Calculated properties

A random alloy of Te0.627S0.373 [P3121] was studied in r²SCAN+rVV10, where its ΔH_mix equals 43.1 meV per atom, its symmetric Margules parameter W equals 0.184 eV per shared site, its calculated density equals 4.88 g/cc and its excess volume relative to Vegard's law equals 2.0 %. Within DFT-r2SCAN, a random alloy of Nb0.25Mn0.75NiP [Pnma] is found to have a ΔH_mix of 9.6 meV per atom, a symmetric Margules parameter W of 0.153 eV per shared site, a calculated density of 6.95 g/cc and an excess volume relative to Vegard's law of 1.1 %. Within DFT-r2SCAN, the random-alloy phase of Pt0.508Al0.492 [Fm-3m] is found to have a ΔH_mix of -775.1 meV per atom, a symmetric Margules parameter W of -3.101 eV per shared site, a calculated density of 12.44 g/cc and an excess volume relative to Vegard's law of -3.7 %. The random-alloy phase of Hf0.75Zr0.25CuSi2 [P4/nmm] was studied in DFT-r2SCAN, where its ΔH_mix equals 0.3 meV per atom, its symmetric Margules parameter W equals 0.006 eV per shared site, its calculated density equals 7.57 g/cc and its excess volume relative to Vegard's law equals -0.1 %. Within r²SCAN+U, the random-alloy phase of Mn0.75Ni0.25O [Fm-3m] is found to have a ΔH_mix of 9.1 meV per atom, a symmetric Margules parameter W of 0.097 eV per shared site, a calculated density of 5.69 g/cc and an excess volume relative to Vegard's law of 0.0 %. Within r²SCAN+U, the random-alloy phase of LaSc0.625Ti0.375O3 [Pnma] is found to have a ΔH_mix of 3.0 meV per atom, a symmetric Margules parameter W of 0.064 eV per shared site, a calculated density of 5.92 g/cc and an excess volume relative to Vegard's law of 0.0 %.